Computed values

Task: estimate the DFT-r2SCAN result for Fe$_3$GaB in C2/m.
Answer: energy above the convex hull 84 meV atom⁻¹, E$_{coh}$ 4.71 eV per atom, DOS at E$_F$ 0.37 per eV per atom, band value of the electronic specific heat coefficient 4.40 mJ/(mol K²) and ρ 7.47 g/cm³

Task: estimate the DFT-r2SCAN result for LaRh$_3$ in R$\bar{3}$m.
Answer: constant-volume heat capacity at 50 K 41.6 J/(mol K), constant-volume heat capacity at 100 K 74.4 J/(mol K), constant-volume heat capacity at 200 K 92.0 J/(mol K), constant-volume heat capacity at 298 K 96.0 J/(mol K), constant-volume heat capacity at 600 K 98.8 J/(mol K) and constant-volume heat capacity at 1000 K 99.6 J/(mol K)

Task: estimate the PBEsol+DMFT result for NbV$_5$ in C2/m.
Answer: electronic heat capacity coefficient 33.498 mJ/(mol K²)

Task: estimate the PET-OMAD-S (machine-learned potential) result for B2 YZn in Pm$\bar{3}$m (under an applied pressure of 2 GPa).
Answer: isotropically averaged linear thermal expansion coefficient (TEC) at room temperature 11.62 ppm/°C, Grüneisen constant γ at room temperature 1.222, heat capacity at constant pressure (300 K) 49.10 J/(mol K) and entropy at 298.15 K 82.96 J/(mol K)

Q: What does DFT-r2SCAN give for Ca$_2$Rh$_2$Cd in Immm?
A: The energy above the convex hull is 0.0 meV atom⁻¹, the E$_{coh}$ is 3.65 eV per atom, the DOS at E$_F$ is 0.57 per eV per atom, the band value of the electronic specific heat coefficient is 6.70 mJ/(mol K²) and the ρ is 6.14 g/cm³.

Task: estimate the DFT-r2SCAN result for Ta$_3$Al$_3$C in Fd$\bar{3}$m.
Answer: constant-volume heat capacity at 50 K 30.8 J/(mol K), constant-volume heat capacity at 100 K 75.6 J/(mol K), constant-volume heat capacity at 200 K 123.9 J/(mol K), constant-volume heat capacity at 298 K 145.6 J/(mol K), constant-volume heat capacity at 600 K 165.9 J/(mol K) and constant-volume heat capacity at 1000 K 171.5 J/(mol K)

Task: estimate the r2SCAN+rVV10, harmonic result for Cd3BeTe4 in I-42m.
Answer: upper bound over lower bound of the lowest forbidden phonon frequency range (DFT-r2SCAN, 1 if there is none) 2.4, r2SCAN ZPE 26.4 meV atom⁻¹ and r2SCAN vibrational entropy at 298 K 336.8 J/(mol K)

Q: What does PBEsol+DMFT give for Ru2O3 in R-3c?
A: The electronic heat capacity coefficient is 8.850 mJ/(mol K²).

Q: What does PET-OMAD-S (machine-learned potential) give for B4AsP3 in P-43m?
A: The isotropically averaged linear thermal expansion coefficient (TEC) at room temperature is 3.093 ppm/°C, the Grüneisen constant γ at room temperature is 0.654, the heat capacity at constant pressure (300 K) is 125.76 J/(mol K) and the entropy at 298.15 K is 96.96 J/(mol K).

Q: What does DFT-r2SCAN give for PdAgGa$_3$ in C2/m?
A: The energy above the convex hull is 97 meV atom⁻¹, the E$_{coh}$ is 3.28 eV per atom, the DOS at E$_F$ is 0.27 per eV per atom, the band value of the electronic specific heat coefficient is 3.20 mJ/(mol K²) and the ρ is 8.24 g/cm³.

Q: What does DFT-r2SCAN give for VRuRhZn in F$\bar{4}$3m?
A: The energy above the convex hull is 19 meV atom⁻¹, the E$_{coh}$ is 4.92 eV per atom, the DOS at E$_F$ is 0.12 per eV per atom, the band value of the electronic specific heat coefficient is 1.16 mJ/(mol K²) and the ρ is 10.05 g/cm³.

Q: What does r2SCAN+rVV10 give for non-crystalline Si$_{0.3}$Te$_{0.7}$O$_2$ (remark: a learned potential made the glass)?
A: The lattice vibrational entropy at room temperature is 2.54 k_B per atom and the zero-point energy is 73.8 meV atom⁻¹.